Calculations on the Ti-Co-Rh compound TiCo2Rh (space group P4/mmm) with TM yield a density of states within about 0.4 eV of the Fermi level of 1.161 states/eV per atom.
With r²SCAN+rVV10 with HSE06 band edges, we obtain for a film of MoSe2(0001) on trigonal La2O3(0001) a valence offset (film less substrate) of 0.90 eV and a conduction offset (film less substrate) of -2.97 eV.
Calculations on copper replacing indium (CuIn) in β-InSe (space group P63/mmc) with the study of a defect (r²SCAN+rVV10, along one configuration coordinate) yield a width of the defect's emission band at half its height, at 300 K of 0.31 eV and a defect's Huang-Rhys factor of 19.3.
With r2SCAN, we obtain for the Ag-Zn-Al compound Ag6ZnAl (space group P4/mmm) a nearest neighbours (Ag–Ag) of 2.86 Å, a nearest neighbours (Ag–Al) of 2.86 Å and a nearest neighbours (Ag–Zn) of 2.86 Å.